r²SCAN predicts that Ti4N5(130) in I4/m has a work function Φ of 3.72 eV. r²SCAN gives the (0001) surface of Hf6CN2 in P-31m (ending in 3 Hf over CN2) a work function Φ of 4.72 eV.